Computed values

Calculations on NiO₆Ra₂W (Fm-3m) with hybrid DFT (HSE06) yield a size of the largest magnetic moment inside any nickel atomic sphere of 1.76 μ_B. With DFT (LDA), we obtain for K₂PtS₂ (Cmc2₁) an average electron effective mass of 0.70 mₑ. With DFT (r2SCAN), we obtain for Ge₃IrSr (I4mm) a spectral position of the reflectivity minimum of 460 nm and a reflectance at the dip minimum of 42 %. With DFT (r2SCAN), we obtain for CuF₄Rb (P2₁/c) an electron effective mass along the a axis of 0.95 mₑ, an electron effective mass along b of 3.0 mₑ and an electron mass parallel to the c-axis of 3.1 mₑ. With HSEsol, we obtain for Cu2ZnAl3PS5 (P-4) a calculated E_gap of 2.69 eV. Calculations on F₂TlV(11-20) surface (R-3m) (d_slab = 4.9 Å) with r²SCAN+D3(BJ)-ATM yield a WF of 3.19 eV. Calculations on electrons as charge carriers in Bi₂BrO₄Y (P4/mmm) with r²SCAN + SOC yield a thermoelectric power at 300 K and a carrier density of 1e+18 cm⁻³ of -344 μV K⁻¹, a thermoelectric power at 300 K and a carrier density of 1e+19 cm⁻³ of -161 μV K⁻¹ and a thermoelectric power at 300 K and a carrier density of 1e+20 cm⁻³ of -46 μV K⁻¹. With Meep, on r²SCAN, we obtain for G-phase Ni₁₆Si₇V₆ a polarization extinction ratio (PER) of the wire grid at 365 nm of 28.1 dB and a transmission of the wire grid at 365 nm of 67 %. Calculations on Te₃Zr (P2₁/m) with r²SCAN+D4 yield a T_vis (daylight, 10 nm thick film) of 47 %, a width of the photon-energy interval showing hyperbolic behaviour of 0.25 eV, a CIELAB chroma C*_ab of 3, a L* of 67, an a* (CIE 1976 L*a*b*) of 3 and a CIE 1976 colour parameter b* of 1. With DFT (r2SCAN), we obtain for Ba7Al4Sn9 (Fmm2) a density of states at the Fermi energy of 0.40 per eV per atom. With DFT (r2SCAN), we obtain for CaNi₂P₂Y (P-3m1) a Ca 3d partial density of states at the Fermi level per eV per Ca atom of 0.13, an Y 4d partial density of states at the Fermi level per eV per Y atom of 0.26, a Ni 3d partial density of states at the Fermi level per eV per Ni atom of 0.34 and a P 3p partial density of states at the Fermi level per eV per P atom of 0.20. With r²SCAN+rVV10, we obtain for PS₂Se₂Y (P-1) an elastic shear modulus of 12.6 GPa, a modulus of elasticity of 32.3 GPa, a Poisson's ratio ν of 0.28, a theoretical density of 3.80 g/cm3, a bulk modulus of 20.9 GPa and a universal anisotropy of 2.8.